Calculated properties

According to r2SCAN, Mg2RuGe in #194 has a unit cell volume (8 atoms) of 139.5 Å³ and a volume per atom of 17.44 Å³. At the PET-OMat-S (machine-learned potential) level, KCu4P3 in #166 shows a unit cell volume (hexagonal axes, Z = 3) of 422.1 Å³. According to r²SCAN+rVV10, In2GeI8 in #12 has a unit cell volume (22 atoms) of 912.6 Å³. According to SevenNet-l3i5 (machine-learned potential), Sr2GaTaO6 in P4/mbm has a cell volume V (Z = 2) of 254.4 Å³. At the r²SCAN+rVV10 level, LiMn2O3 in #15 (remark: not the ground state) shows a unit-cell volume of 459.9 Å³, a number of atoms in the cell of 48 and a volume per atom of 9.581 Å³. According to r2SCAN, NaNiUS3 in #63 has a unit cell volume (Z = 4) of 499.4 Å³ and a volume per atom of 20.81 Å³. According to r2SCAN, MgZnGe in #129 has a volume of the conventional unit cell of 107.3 Å³, a number of formula units Z of 2 and a volume per atom of 17.89 Å³. According to rSCAN, ZrCuSn in #187 has a unit cell volume (Z = 2) of 112.8 Å³ and a volume per atom of 18.80 Å³. At the r2SCAN level, VN in #216 shows a unit cell volume of 85.85 Å³ and a number of atoms in the cell of 8. At the LDA level, TaRuCo in #194 shows a unit cell volume (Z = 2) of 79.12 Å³ and a volume per atom of 13.19 Å³. At the AM05 level, Ti5Si3 in #193 shows a unit cell volume of 239.8 Å³ and a number of atoms in the cell of 16. According to vdW-DF3-opt2, ordered AlP0.6As0.4 in #44 has a unit cell volume of 432.7 Å³ and a number of atoms in the cell of 20.